Computed values

| Crystal | Space group | Case | Functional | net magnetization [Bohr magnetons per atom] |
|---|---|---|---|---|
| magnesium cobalt gallium oxide (MgCoGaO4) | Imma | - | r2SCAN | 0.0 |
| nickel titanium oxide (Ni15Ti4O24) | P-3m1 | - | r2SCAN+U | 0.4 |
| Mo-Co-Pt compound MoCoPt2 | Cmcm | - | r2SCAN | 0.0 |
| Mn-Pt-Be compound MnPt2Be2 | Immm | - | r2SCAN | 0.0 |
| VZr3Se5Te3 | P3m1 | in the VPt3Se5Te3 lattice | HSE03 | 0.1 |
| molybdenum disulfide | P-6m2 | - | HSE06+D3 | 0.0 |
| ytterbium osmium boride (YbOsB4) | Pbam | - | r2SCAN | 0.0 |
| shandite-type Rh3Pb2S2 | - | - | r2SCAN | 0.0 |